First-principles data

Task: estimate the r2SCAN+U result for F$_{7}$K$_{2}$Mn$_{2}$Rb (I4/mmm, tetragonal).
Answer: unit cell volume (Z = 2) 384.0 Å³

Q: What does PET-OMAD-S (machine-learned potential) give for MgPdSi$_{2}$Y (F222, orthorhombic)?
A: The unit cell volume (Z = 4) is 350.0 Å³ and the volume per atom is 17.50 Å³.

Task: estimate the MEAM (force field) result for alpha-cobalt metal (P6$_{3}$/mmc, hexagonal).
Answer: cell volume V 22.10 Å³ and number of atoms in the cell 2

Q: What does r2SCAN give for InNi$_{5}$Zn$_{4}$ (P4/mmm, tetragonal)?
A: The unit cell volume is 122.7 Å³ and the number of formula units Z is 1.

Q: What does PBEsol give for C$_{4}$NZr$_{5}$ (Immm, orthorhombic)?
A: The unit cell volume (Z = 2) is 251.0 Å³ and the volume per atom is 12.55 Å³.

Task: estimate the PBEsol result for As$_{4}$Ga$_{5}$Sb (I-4, tetragonal).
Answer: cell volume 474.6 Å³, number of formula units Z 2 and volume per atom 23.73 Å³

Task: estimate the PBEsol result for alpha-N$_{2}$SZr$_{2}$.
Answer: cell volume V (Z = 1) 71.21 Å³ and volume per atom 14.24 Å³

Q: What does PBEsol give for Al$_{5}$As$_{4}$P (Imm2, orthorhombic)?
A: The unit-cell volume is 448.1 Å³, the number of formula units Z is 2 and the volume per atom is 22.40 Å³.

Q: What does r2SCAN give for AlPtSi (F-43m, cubic)?
A: The unit cell volume (12 atoms) is 195.0 Å³ and the volume per atom is 16.25 Å³.

Task: estimate the HSE06 result for U₂O₂Se (No. 164).
Answer: unit-cell volume (Z = 1) 94.45 Å³ and volume per atom 18.89 Å³

Q: What does r2SCAN give for Pb4MgSe5 (I4)?
A: The cell volume V is 559.9 Å³ and the number of atoms in the cell is 20.

Q: What does MS1 give for N$_{2}$TaTi$_{2}$V (P4mm, tetragonal)?
A: The unit cell volume is 71.45 Å³ and the number of formula units Z is 1.